First-principles data

formula; space group; case; method; remark; result
BaTe2 (barium telluride); No. 62; -; r²SCAN+rVV10 shifted to the HSE06 gap; -; "refractive index along the a axis at 589 nm 4.51; refractive index for 589 nm light polarised parallel to the b-axis 3.57; n (E ∥ c, λ = 589 nm) 3.21"
RbNa3Cu2As2 (rubidium sodium copper arsenide); No. 6; -; r2SCAN; -; average electron effective mass 0.25 m0
2H delafossite AgCoO2; -; Li_Ag, at the defect's most favorable μ limit; r²SCAN with HSE06 band edges; -; defect formation energy with EF halfway between the VBM and CBM 1.31 eV
CuI2Br; P21/m; -; HSE06; -; average electron effective mass 1.78 m0
LaLuO3 (lanthanum lutetium oxide); No. 167; electron carriers; r²SCAN + SOC; The electrons are so heavy that they may hop rather than move in bands, which the calculation assumes; "absolute Seebeck coefficient S(T = 300 K) at doping level N = 1e+18 cm⁻³ -814 μV K⁻¹; absolute Seebeck coefficient S(T = 300 K) at doping level N = 1e+19 cm⁻³ -616 μV K⁻¹; absolute Seebeck coefficient S(T = 300 K) at doping level N = 1e+20 cm⁻³ -417 μV K⁻¹; absolute Seebeck coefficient S(T = 300 K) at doping level N = 1e+21 cm⁻³ -216 μV K⁻¹"
Sc6CrGa2 intermetallic; No. 189; -; r2SCAN; -; magnetic moment 0.13 μB per atom
WAu5; P-62m; -1.2% biaxial strain in the (0001) plane; r2SCAN; -; strain component in the direction normal to (0001) 1.213 %
Ga2GeS; I-42d; -; r2SCAN; -; "κL along a at 300 K (BTE, r2SCAN) 9.34 W/m·K; BTE-calculated b-direction phonon thermal conductivity κph at 300 K in r2SCAN 9.34 W/m·K; lattice thermal conductivity κL in the c direction at 300 K from the phonon BTE with the r2SCAN functional 9.41 W/m·K; κ-weighted median phonon MFP (r2SCAN, BTE, 300 K) 108.5 nm; average lattice thermal conductivity κL at 300 K without isotope scattering (Boltzmann transport equation, r2SCAN) 9.52 W/m·K; four-phonon scattering fraction for heat-carrying modes at 300 K from the Boltzmann transport equation with r2SCAN 7.8 %"
RuPtAs; Fm-3m; (111) surface; r²SCAN+rVV10; -; work function Φ 4.78 eV
Ba2TiO4; P21/c; interstitial O; DD-RSH-CAM; -; "transition level ε(+/2+) measured from the VBM 1.68 eV; transition level ε(+/2+) measured down from the CBM 5.62 eV; transition level ε(0/+) measured from the VBM 1.77 eV; transition level ε(0/+) measured down from the CBM 5.54 eV; transition level ε(2-/0) measured from the VBM 3.75 eV; transition level ε(2-/0) measured down from the CBM 3.55 eV"
AuAlSe2 (gold aluminum selenide); No. 5; -; r²SCAN+rVV10; -; "electron affinity of the monolayer 3.25 eV; out-of-plane distance between a layer's outermost nuclei 5.49 Å; d_interlayer (bulk) 7.49 Å; shortest interlayer contact 3.59 Å"
V5Mo intermetallic; No. 164; W_V (site 1 of 3), 1 of 30 replaced; MS-B86bl; -; electronic density of states near the Fermi level (within about 0.4 eV) 1.357 states/eV per atom